Task: estimate the DFT-PBEsol result for Be2Zn3S2Te3 (space group R3m).
Answer: lowest zone-center optical phonon frequency (negative if imaginary) 34.81 1/cm

Task: estimate the DFT-PBEsol result for CdZn₃Se₃Te (space group Cm).
Answer: lowest zone-center optical phonon frequency (negative if imaginary) 29.13 1/cm

Q: What does vdW-DF3-opt1 give for Mg₂Hg₂Se₃Te (space group P3m1)?
A: The lowest zone-center optical phonon frequency (negative if imaginary) is 16.03 1/cm.

Task: estimate the DFT-HSE06 result for MnAu5 (space group P-62m).
Answer: lowest zone-center optical phonon frequency (negative if imaginary) 54.01 1/cm

Q: What does DFT-r2SCAN give for Cs₂MgH₄ (space group I4/mmm) (ε_biax = +2.4% in the (100) plane, all other strains zero)?
A: The lowest zone-center optical phonon frequency (negative if imaginary) is 58.60 1/cm, the average high-frequency dielectric constant is 3.284 and the orientationally averaged refractive index in the long-wavelength limit is 1.812.

Q: What does DFT-PBEsol give for AlNbO₄ (space group P2₁/c)?
A: The lowest zone-center optical phonon frequency (negative if imaginary) is -70.08 1/cm, the average high-frequency dielectric constant is 5.384 and the orientationally averaged refractive index in the long-wavelength limit is 2.320.

Task: estimate the MACE-MPA-0 (machine-learned potential) result for KNaLiP (space group R3m).
Answer: lowest zone-center optical phonon frequency (negative if imaginary) 88.66 1/cm

Q: What does DFT-PBEsol give for BeCd₆SeTe₆ (space group R3m)?
A: The lowest zone-center optical phonon frequency (negative if imaginary) is 14.74 1/cm.

Task: estimate the HISS result for LaPt4Pd (space group F-43m).
Answer: lowest zone-center optical phonon frequency (negative if imaginary) 56.05 1/cm

Q: What does DFT-r2SCAN give for Ta5Mn (space group P4/mmm)?
A: The lowest zone-center optical phonon frequency (negative if imaginary) is 64.51 1/cm.

Q: What does DFT-r2SCAN give for Zr₂CoSi₂ (space group Immm)?
A: The lowest zone-center optical phonon frequency (negative if imaginary) is 157.5 1/cm.

Task: estimate the DFT-PBEsol result for CsRbCa2Sb2 (space group P4mm) (on the lattice of CsRbCa2Bi2).
Answer: lowest zone-center optical phonon frequency (negative if imaginary) 41.22 1/cm, average high-frequency dielectric constant 6.307, orientationally averaged refractive index in the long-wavelength limit 2.511 and birefringence n_∥ − n_⊥ relative to the optic axis -0.159

Q: What does rev-vdW-DF2 give for NiBi₂ (space group C2/m)?
A: The lowest zone-center optical phonon frequency (negative if imaginary) is 48.80 1/cm.

Task: estimate the MACE-MPA-0 (machine-learned potential) result for W₂Mn₃Au (space group P6₃/mmc).
Answer: lowest zone-center optical phonon frequency (negative if imaginary) 42.12 1/cm

Q: What does optPBE-vdW give for C15 LaCo2 (space group Fd-3m) (remark: doubtful)?
A: The lowest zone-center optical phonon frequency (negative if imaginary) is 84.33 1/cm.

Q: What does PET-MAD-S 1.6+D3(BJ) (machine-learned potential) give for AgRhSe2 (space group R3m)?
A: The lowest zone-center optical phonon frequency (negative if imaginary) is 38.05 1/cm.

Q: What does DFT-PBEsol give for TiIrCo₄ (space group F4̄3m)?
A: The lowest zone-center optical phonon frequency (negative if imaginary) is 107.4 1/cm.

Q: What does PET-OMat-S (machine-learned potential) give for LiScSn₂O₆ (space group R3) (uniaxial strain ∥ [0001]: +1.2%)?
A: The lowest zone-center optical phonon frequency (negative if imaginary) is 144.5 1/cm.

Task: estimate the PET-MAD-S 1.6 (machine-learned potential) result for YGa12 (space group Fm-3m).
Answer: lowest zone-center optical phonon frequency (negative if imaginary) 23.98 1/cm

Task: estimate the DFT-PBEsol result for MoRu3Al2 (space group P4/mmm).
Answer: lowest zone-center optical phonon frequency (negative if imaginary) 121.3 1/cm

Task: estimate the DFT-PBEsol result for CrS (space group P6₃/mmc) (remark: not the ground state).
Answer: lowest zone-center optical phonon frequency (negative if imaginary) 190.3 1/cm

Q: What does DFT-PBEsol give for MoNiAl (space group Imma)?
A: The lowest zone-center optical phonon frequency (negative if imaginary) is 98.22 1/cm, the electron-phonon coupling constant λ is 0.343 and the mean free path l_e of conduction electrons at room temperature is 5.088 nm.

Q: What does GAM give for HfPt2Au (space group P4/mmm) (on the lattice of HfPt2Ni)?
A: The lowest zone-center optical phonon frequency (negative if imaginary) is 130.3 1/cm.

Q: What does DFT-PBEsol give for CsKH₂S₂ (space group Pm)?
A: The lowest zone-center optical phonon frequency (negative if imaginary) is 27.57 1/cm, the average high-frequency dielectric constant is 2.972 and the orientationally averaged refractive index in the long-wavelength limit is 1.724.

Q: What does DFT-PBEsol give for PtGe₂ (space group Fm3̄m)?
A: The lowest zone-center optical phonon frequency (negative if imaginary) is 165.4 1/cm.

Task: estimate the MACE-MPA-0 (machine-learned potential) result for ZrTi2CuIn2 (space group I4/mmm).
Answer: lowest zone-center optical phonon frequency (negative if imaginary) 51.15 1/cm

Q: What does DFT-r2SCAN give for Hf₄NiZn (space group Cmmm)?
A: The lowest zone-center optical phonon frequency (negative if imaginary) is 49.11 1/cm.

Q: What does PET-OMat-S (machine-learned potential) give for InGa₃P₃Sb (space group P3m1) (biaxially strained by +1.6% in the (112̄0) plane)?
A: The lowest zone-center optical phonon frequency (negative if imaginary) is 41.29 1/cm.

Task: estimate the PBE0-1/3 result for ZrSn2C3 (space group Imm2).
Answer: lowest zone-center optical phonon frequency (negative if imaginary) 130.1 1/cm

Q: What does PET-MAD-S 1.6 (machine-learned potential) give for Pb7Se5Te2 (space group R-3m)?
A: The lowest zone-center optical phonon frequency (negative if imaginary) is 20.79 1/cm.

Task: estimate the DFT-HSE06 result for Zn₂Mg₂SeTe₃ (space group R3m).
Answer: lowest zone-center optical phonon frequency (negative if imaginary) 32.54 1/cm

Task: estimate the DFT-r2SCAN result for TiNbMoZn (space group P4mm).
Answer: lowest zone-center optical phonon frequency (negative if imaginary) 136.3 1/cm